First-principles data

Task: estimate the PET-MAD-S 1.6 (machine-learned potential) result for Sr2ZnN2 (I4/mmm).
Answer: volume of the unit cell (10 atoms) 189.2 Å³

Task: estimate the HSE result for Ir2SnGeTe8 (P-1).
Answer: unit cell volume (12 atoms) 323.5 Å³ and volume per atom 26.96 Å³

Task: estimate the HSE result for NaLuO2 (I41/amd).
Answer: cell volume 206.1 Å³ and number of formula units Z 4

Q: What does GGA-PBEsol give for Ni5Ge2Si3 (P2/m)?
A: The unit cell volume is 120.0 Å³ and the number of formula units Z is 1.

Q: What does r²SCAN give for MgCu5S5Se (P3m1)?
A: The conventional cell volume (12 atoms) is 221.9 Å³.

Q: What does PET-OMAD-S (machine-learned potential) give for Ag4Rh2HgSi (R3m)?
A: The unit cell volume (hexagonal axes, 24 atoms) is 375.1 Å³.

Task: estimate the PBE+D3(BJ) result for W2S3Te (Pmc2_1).
Answer: unit cell volume 230.9 Å³ and number of formula units Z 2

Task: estimate the GGA-PBE result for Mg8Ni3In (P-3c1).
Answer: unit cell volume (24 atoms) 440.2 Å³ and volume per atom 18.34 Å³

Q: What does r²SCAN+U+rVV10 give for NiO2 (nickel dioxide) (P6_3/mmc)?
A: The conventional cell volume (6 atoms) is 63.84 Å³.

Task: estimate the GGA-PBE result for β-chromium phosphate.
Answer: volume of the unit cell 254.9 Å³ and number of formula units Z 4

Task: estimate the SG4 result for Mg5CdLa8Ge2 (I4/mmm).
Answer: unit cell volume 912.1 Å³, number of formula units Z 2 and volume per atom 28.50 Å³

Task: estimate the r²SCAN result for Hf2VC2N (Imm2).
Answer: volume of the conventional unit cell (12 atoms) 134.2 Å³

Q: What does HSEsol give for NaCl-type indium monotelluride?
A: The unit cell volume (8 atoms) is 232.4 Å³.

Q: What does PET-OMat-S (machine-learned potential) give for BaSr2CaO4 (Cmmm)?
A: The unit cell volume is 284.7 Å³, the number of formula units Z is 2 and the volume per atom is 17.79 Å³.

Q: What does r²SCAN give for beta-TaRu?
A: The cell volume V is 31.51 Å³ and the number of atoms in the cell is 2.

Q: What does r²SCAN+rVV10 give for SrS7O22 (P1)?
A: The unit cell volume (30 atoms) is 431.1 Å³.

Task: estimate the r²SCAN+rVV10 result for Sr3O2I2 (C2/m).
Answer: conventional cell volume (14 atoms) 390.6 Å³ and volume per atom 27.90 Å³

Q: What does optB88-vdW give for CsKLuInCl6 (R3)?
A: The volume of the unit cell (hexagonal axes) is 986.5 Å³ and the number of formula units Z is 3.

Task: estimate the LDA+U result for Cu6TaVSe8 (P-4m2).
Answer: unit cell volume (Z = 1) 333.5 Å³ and volume per atom 20.84 Å³

Task: estimate the MACE-MPA-0 (machine-learned potential) result for Sr2TiRuO6 (I4/m).
Answer: cell volume V (20 atoms) 249.4 Å³ and volume per atom 12.47 Å³

Task: estimate the r²SCAN result for K2NbO3(OH) (P21).
Answer: conventional cell volume 212.2 Å³, number of atoms in the cell 16 and volume per atom 13.26 Å³

Q: What does r²SCAN give for BaSrHgP2 (Cmc2_1)?
A: The unit cell volume (Z = 4) is 571.5 Å³ and the volume per atom is 28.58 Å³.

Task: estimate the EAM (force field) result for FeCoPd5 (R3m).
Answer: unit cell volume (hexagonal axes) 292.0 Å³ and number of atoms in the cell 21

Task: estimate the r²SCAN result for Li4Al3Ge3O12Br (P-43n).
Answer: unit cell volume 646.3 Å³ and number of formula units Z 2